DFT results

[r²SCAN + spin-orbit coupling] B-type scandia (#12): valence spin splitting = 0.00 meV, valence spin splitting coefficient α = 0.00 eV Å, conduction spin splitting = 0.00 meV, conduction spin splitting coefficient α = 0.00 eV Å
[r²SCAN + spin-orbit coupling] C2H4N3O4PZn (#29): valence spin splitting = 0.00 meV, conduction spin splitting = 0.00 meV
[r²SCAN + spin-orbit coupling] AlBaH5 (#33): valence spin splitting = 0.00 meV, conduction spin splitting = 3 meV
[r²SCAN + spin-orbit coupling] C20H20F4N8O10 (#2): valence spin splitting = 0.00 meV, valence spin splitting coefficient α = 0.00 eV Å, conduction spin splitting = 0.00 meV, conduction spin splitting coefficient α = 0.00 eV Å
[r²SCAN + spin-orbit coupling] Cl4FSb (#82): valence spin splitting = 12 meV, conduction spin splitting = 0.00 meV
[r²SCAN + spin-orbit coupling] C9H12O5 (#4): valence spin splitting = 0.00 meV, conduction spin splitting = 0.00 meV
[r²SCAN + spin-orbit coupling] Ba3InSb3 (#64): valence spin splitting = 0.00 meV, valence spin splitting coefficient α = 0.00 eV Å, conduction spin splitting = 0.00 meV, conduction spin splitting coefficient α = 0.00 eV Å
[r²SCAN + spin-orbit coupling] LaPTe (#62): valence spin splitting = 0.00 meV, valence spin splitting coefficient α = 0.00 eV Å, conduction spin splitting = 0.00 meV, conduction spin splitting coefficient α = 0.00 eV Å
[r²SCAN + spin-orbit coupling] Hf2O12SV2 (#9): valence spin splitting = 0.00 meV, conduction spin splitting = 3 meV
[r²SCAN + spin-orbit coupling] ordered Ba0.5Sr0.5ZrO3 (#65): valence spin splitting = 0.00 meV, valence spin splitting coefficient α = 0.00 eV Å, conduction spin splitting = 0.00 meV, conduction spin splitting coefficient α = 0.00 eV Å
[r²SCAN + spin-orbit coupling] Ba3La2Nb2O15Ti2 (#164): valence spin splitting = 0.00 meV, valence spin splitting coefficient α = 0.00 eV Å, conduction spin splitting = 0.00 meV, conduction spin splitting coefficient α = 0.00 eV Å
[r²SCAN + spin-orbit coupling] Al2F2K2O3 (#12): valence spin splitting = 0.00 meV, valence spin splitting coefficient α = 0.00 eV Å, conduction spin splitting = 0.00 meV, conduction spin splitting coefficient α = 0.00 eV Å